Simulation summary

r²SCAN+rVV10 predicts that TlSnF3 (No. 148) has a total magnetic moment of 0.00 μB per formula unit.
r²SCAN predicts that Ba2Ru7O18 (No. 2) has a net magnetic moment of 0.00 μB per formula unit.